Simulation summary

compound	method	result
Pbcn W2C(010) on a F-43m GaP(110) substrate	r2SCAN+rVV10	shortest nearest-neighbor distance across the interface 1.98 Å; potential step due to the interface dipole -0.23 eV
Pm-3m FeCo(110) on P63/mmc MgMoN2(10-12)	r2SCAN+rVV10	shortest nearest-neighbor distance across the interface 1.98 Å; potential step due to the interface dipole 0.536 eV
P63/mmc Zr(0001) on a C2/c Ba2ZnO3(010) substrate	r2SCAN+rVV10	shortest nearest-neighbor distance across the interface 2.02 Å; potential step due to the interface dipole 3.62 eV
R-3m CaCN2(01-12) on a P6222 CrSi2(10-10) substrate	r2SCAN+rVV10	shortest nearest-neighbor distance across the interface 1.91 Å
P-62m Pd2Si(10-10) on an I41md TaP(001) substrate	r2SCAN+rVV10	shortest nearest-neighbor distance across the interface 2.62 Å; contact potential Vc 0.194 eV
Fd-3m LaPt2(111) on a R-3m Ge4As2Te7(0001) substrate	r2SCAN+rVV10	shortest nearest-neighbor distance across the interface 2.49 Å
P63/mmc PtSn(10-11) on a R-3c TeO3(11-20) substrate	r2SCAN+rVV10	shortest nearest-neighbor distance across the interface 2.05 Å; potential step due to the interface dipole -2.09 eV
P21/c SrNb2O6(010) on a Fd-3m C(110) substrate	r2SCAN+rVV10	shortest nearest-neighbor distance across the interface 1.39 Å
Cmcm LaRh(010) on a F-43m BN(100) substrate	r2SCAN+rVV10	shortest nearest-neighbor distance across the interface 2.02 Å; potential step due to the interface dipole -1.53 eV
Fm-3m Au(111) on an I4/mmm Ba2PbO4(112) substrate, lattice match 3	r2SCAN+rVV10	shortest nearest-neighbor distance across the interface 2.10 Å; potential step due to the interface dipole 1.11 eV
Fm-3m Ag(110) on a Pmn21 Te2SO7(110) substrate, lattice match 3	r2SCAN+rVV10	shortest nearest-neighbor distance across the interface 2.28 Å; potential step due to the interface dipole -1.05 eV
P63/mmc NiAs(10-10) on a P63/mmc MoSe2(0001) substrate	r2SCAN+rVV10	shortest nearest-neighbor distance across the interface 3.32 Å; potential step due to the interface dipole 0.11 eV
Cmcm ScGe2(010) on a F-43m SiC(100) substrate	r2SCAN+rVV10	shortest nearest-neighbor distance across the interface 1.95 Å
P6/mmm NbB2(10-11) on a Pbca PdSe2(001) substrate	r2SCAN+rVV10	shortest nearest-neighbor distance across the interface 2.02 Å; potential step due to the interface dipole -0.455 eV
I-4 Ni3P(100) on a Fm-3m SnF3(100) substrate	r2SCAN+rVV10	shortest nearest-neighbor distance across the interface 2.00 Å; potential step due to the interface dipole -0.62 eV
Fm-3m Co(100) on a P43212 ZnP2(001) substrate	r2SCAN+rVV10	shortest nearest-neighbor distance across the interface 2.23 Å; potential step due to the interface dipole 0.31 eV